Computed values

- sulvanite Cu3VS4 (P-43m), V vacancy, in the growth that favours it most: r²SCAN with HSE06 band edges defect formation energy of the -2 charge state for E_F at the valence band edge 4.82 eV, defect formation energy of the -3 charge state for E_F at the valence band edge 7.42 eV
- rhombohedral BiInSe₃ (R3m), F_Se, site 3a at 0 0 0.82, in the growth that favours it most: r²SCAN+rVV10 with HSE06 band edges defect formation energy of the +1 charge state for E_F at the valence band edge -0.10 eV, defect formation energy of the 0 charge state for E_F at the valence band edge 1.12 eV, defect formation energy of the -1 charge state for E_F at the valence band edge 2.44 eV